DFT results

At the r2SCAN+U level, trigonal La3CoGa2O9 (P-3m1, No. 164) shows an energy above the ground-state hull of 26 meV per atom and a ρ_calc of 7.38 g/cm³.

According to r2SCAN+U, CsK2TiF6 (P21/c) has an energy above the ground-state hull of 47 meV per atom and a ρ_calc of 3.30 g/cm³.

According to r²SCAN, monoclinic La3AsO3 (C2/m, No. 12) has an energy above the ground-state hull of 26 meV per atom, a cohesion energy of 6.44 eV per atom and a ρ_calc of 6.06 g/cm³.

According to r2SCAN+U, tetragonal Li2CeYF8 (I-4, No. 82) has an energy above the ground-state hull of 19 meV per atom and a ρ_calc of 4.32 g/cm³.

At the r²SCAN level, tetragonal K3SeBrF6 (P4/mbm, No. 127) shows an energy above the ground-state hull of 51 meV per atom, a cohesion energy of 3.33 eV per atom and a ρ_calc of 3.03 g/cm³.

According to r2SCAN+U, orthorhombic U2O(PO4)2 (Cmce, No. 64) has an energy above the ground-state hull of 0.0 meV per atom and a ρ_calc of 5.51 g/cm³.

According to r2SCAN+rVV10, C12H9Br2IN2Zn (P-1) has an energy above the ground-state hull of 246 meV per atom, a cohesion energy of 4.87 eV per atom, a ρ_calc of 2.53 g/cm³ and a ΔHf (incl. SOC) of -0.081 eV per atom.

At the r2SCAN+rVV10 level, rhombohedral Tl3Pu3HfS8 (R-3m, No. 166) shows an energy above the ground-state hull of 27 meV per atom, a cohesion energy of 4.87 eV per atom, a ρ_calc of 7.15 g/cm³ and a ΔHf (incl. SOC) of -1.524 eV per atom.